DFT-r2SCAN run on Sc4Co2NiGa [R-3m, #166] finished: volume of the conventional unit cell (hexagonal axes) = 397.0 Å³, number of atoms in the cell = 24
DFT-PBEsol run on Ti2NbTa3N6 [R3, #146] finished: conventional cell volume (hexagonal axes, 36 atoms) = 370.8 Å³
DFT-r2SCAN run on CsCl-type RhAl finished: volume of the unit cell = 26.40 Å³, number of atoms in the cell = 2
DFT-PBE run on ZnGeN2 [P3m1, #156] finished: volume of the conventional unit cell = 47.93 Å³, number of formula units Z = 1
PET-MAD-S 1.6 (machine-learned potential) run on NbMo3 [P4/mmm, #123] finished: unit-cell volume (Z = 1) = 64.87 Å³, volume per atom = 16.22 Å³
DFT-PBE run on AlN [F-43m, #216] finished: volume of the conventional unit cell = 85.94 Å³, number of formula units Z = 4
r2SCAN+D3 run on PrLuSe3 [Cmcm, #63] finished: unit cell volume = 519.0 Å³, number of formula units Z = 4
rev-vdW-DF2 run on NbMoS3Se [P3m1, #156] finished: cell volume V = 116.8 Å³, number of atoms in the cell = 6
DFT-r2SCAN run on CaBi2SiO6 [P21/m] finished: cell volume V = 279.6 Å³, number of formula units Z = 2
DFT (LDA) run on B2NP [R-3m, #166] finished: unit-cell volume (hexagonal axes, Z = 3) = 89.81 Å³
PET-OMat-S+D3(BJ) (machine-learned potential) run on C10H4Br2N4S4 [P21/c, #14] (remark: doubtful: it relaxed to a cell whose proportions differ from the given one's by over 8%) finished: unit cell volume = 720.2 Å³, number of atoms in the cell = 48
HISS run on B2 CoFe finished: conventional cell volume (Z = 1) = 23.62 Å³, volume per atom = 11.81 Å³
DFT-r2SCAN run on YMgTl [F-43m, #216] finished: volume of the conventional unit cell (12 atoms) = 343.4 Å³
DFT-r2SCAN run on MgAg2GeSe4 [I-42m] finished: conventional cell volume = 414.3 Å³, number of atoms in the cell = 16, volume per atom = 25.89 Å³
DFT-r2SCAN run on NaVO3 [R-3c, #167] finished: unit cell volume (hexagonal axes) = 302.1 Å³, number of formula units Z = 6, volume per atom = 10.07 Å³
HSE06+D3 run on CaHI [P4/nmm, #129] finished: unit cell volume (Z = 2) = 144.9 Å³